First-principles data

Formula & Space group & Case & Method & Remark & Result \\
\hline
hexagonal LiBaP & P6$_{3}$/mmc & CB electrons & r²SCAN + spin-orbit coupling & - & Seebeck coefficient (1e+18 cm⁻³ doping, 300 K) -534 μV K⁻¹; Seebeck coefficient (1e+19 cm⁻³ doping, 300 K) -338 μV K⁻¹; Seebeck coefficient (1e+20 cm⁻³ doping, 300 K) -159 μV K⁻¹; Seebeck coefficient (1e+21 cm⁻³ doping, 300 K) -47 μV K⁻¹ \\
Ba3Si2As4 & C2/c & holes & HSE06 + spin-orbit coupling & - & Seebeck coefficient (1e+18 cm⁻³ doping, 300 K) 630 μV K⁻¹; Seebeck coefficient (1e+19 cm⁻³ doping, 300 K) 432 μV K⁻¹; Seebeck coefficient (1e+20 cm⁻³ doping, 300 K) 239 μV K⁻¹; Seebeck coefficient (1e+21 cm⁻³ doping, 300 K) 72 μV K⁻¹ \\
triclinic Hf$_{7}$ZrO$_{16}$ & P1 & mobile holes (h⁺) & HSE06 + spin-orbit coupling & - & Seebeck coefficient (1e+18 cm⁻³ doping, 300 K) 630 μV K⁻¹; Seebeck coefficient (1e+19 cm⁻³ doping, 300 K) 433 μV K⁻¹; Seebeck coefficient (1e+20 cm⁻³ doping, 300 K) 247 μV K⁻¹; Seebeck coefficient (1e+21 cm⁻³ doping, 300 K) 112 μV K⁻¹ \\
orthorhombic LaOSe & Cmce & CB electrons & r²SCAN + spin-orbit coupling & The undoped crystal's own electrons and holes change the coefficient by 10 μV/K or more up to 10¹⁹ per cm³ at 900 K, and the second set's often at heavier doping and lower temperature too. Those values hang on the gap, and on giving electrons and holes the same relaxation time. r2SCAN usually makes a gap too narrow. HSE06 gives these bands a gap of 1.38 eV & Seebeck coefficient (1e+18 cm⁻³ doping, 300 K) -708 μV K⁻¹; Seebeck coefficient (1e+19 cm⁻³ doping, 300 K) -510 μV K⁻¹; Seebeck coefficient (1e+20 cm⁻³ doping, 300 K) -314 μV K⁻¹; Seebeck coefficient (1e+21 cm⁻³ doping, 300 K) -125 μV K⁻¹ \\
monoclinic Sr$_{3}$B$_{2}$S$_{6}$ & C2/c & CB electrons & HSE06 + spin-orbit coupling & - & Seebeck coefficient (1e+18 cm⁻³ doping, 300 K) -631 μV K⁻¹; Seebeck coefficient (1e+19 cm⁻³ doping, 300 K) -434 μV K⁻¹; Seebeck coefficient (1e+20 cm⁻³ doping, 300 K) -243 μV K⁻¹; Seebeck coefficient (1e+21 cm⁻³ doping, 300 K) -78 μV K⁻¹ \\
monoclinic Sr$_{2}$WO$_{5}$ & C2/c & CB electrons & HSE06 + spin-orbit coupling & - & Seebeck coefficient (1e+18 cm⁻³ doping, 300 K) -502 μV K⁻¹; Seebeck coefficient (1e+19 cm⁻³ doping, 300 K) -307 μV K⁻¹; Seebeck coefficient (1e+20 cm⁻³ doping, 300 K) -135 μV K⁻¹; Seebeck coefficient (1e+21 cm⁻³ doping, 300 K) -70 μV K⁻¹ \\
monoclinic KYSiS$_{4}$ & P2$_{1}$ & mobile holes (h⁺) & r²SCAN + spin-orbit coupling & - & Seebeck coefficient (1e+18 cm⁻³ doping, 300 K) 659 μV K⁻¹; Seebeck coefficient (1e+19 cm⁻³ doping, 300 K) 461 μV K⁻¹; Seebeck coefficient (1e+20 cm⁻³ doping, 300 K) 267 μV K⁻¹; Seebeck coefficient (1e+21 cm⁻³ doping, 300 K) 88 μV K⁻¹ \\
petedunnite (CaZnSi$_{2}$O$_{6}$) & - & CB electrons & HSE06 + spin-orbit coupling & - & Seebeck coefficient (1e+18 cm⁻³ doping, 300 K) -380 μV K⁻¹; Seebeck coefficient (1e+19 cm⁻³ doping, 300 K) -192 μV K⁻¹; Seebeck coefficient (1e+20 cm⁻³ doping, 300 K) -57 μV K⁻¹ \\
rhombohedral Sr$_{4}$HfO$_{6}$ & R$\bar{3}$c & mobile holes (h⁺) & HSE06 + spin-orbit coupling & The holes are so heavy that they may hop rather than move in bands, which the calculation assumes & Seebeck coefficient (1e+18 cm⁻³ doping, 300 K) 714 μV K⁻¹; Seebeck coefficient (1e+19 cm⁻³ doping, 300 K) 516 μV K⁻¹; Seebeck coefficient (1e+20 cm⁻³ doping, 300 K) 326 μV K⁻¹; Seebeck coefficient (1e+21 cm⁻³ doping, 300 K) 160 μV K⁻¹ \\
monoclinic Ag$_{3}$GeF$_{7}$ & Cm & mobile holes (h⁺) & HSE06 + spin-orbit coupling & The holes are so heavy that they may hop rather than move in bands, which the calculation assumes & Seebeck coefficient (1e+18 cm⁻³ doping, 300 K) 740 μV K⁻¹; Seebeck coefficient (1e+19 cm⁻³ doping, 300 K) 542 μV K⁻¹; Seebeck coefficient (1e+20 cm⁻³ doping, 300 K) 345 μV K⁻¹; Seebeck coefficient (1e+21 cm⁻³ doping, 300 K) 158 μV K⁻¹ \\
orthorhombic Al$_{2}$SiO$_{5}$ & Pnnm & CB electrons & r²SCAN + spin-orbit coupling & - & Seebeck coefficient (1e+18 cm⁻³ doping, 300 K) -395 μV K⁻¹; Seebeck coefficient (1e+19 cm⁻³ doping, 300 K) -205 μV K⁻¹; Seebeck coefficient (1e+20 cm⁻³ doping, 300 K) -64 μV K⁻¹ \\
Bi3ScS6 & R-3 & electrons & r²SCAN + spin-orbit coupling & The undoped crystal's own electrons and holes change the coefficient by 10 μV/K or more up to 10¹⁸ per cm³ at 900 K, and the second set's often at heavier doping and lower temperature too. Those values hang on the gap, and on giving electrons and holes the same relaxation time. r2SCAN usually makes a gap too narrow. HSE06 gives these bands a gap of 1.78 eV & Seebeck coefficient (1e+18 cm⁻³ doping, 300 K) -604 μV K⁻¹; Seebeck coefficient (1e+19 cm⁻³ doping, 300 K) -406 μV K⁻¹; Seebeck coefficient (1e+20 cm⁻³ doping, 300 K) -215 μV K⁻¹; Seebeck coefficient (1e+21 cm⁻³ doping, 300 K) -45 μV K⁻¹ \\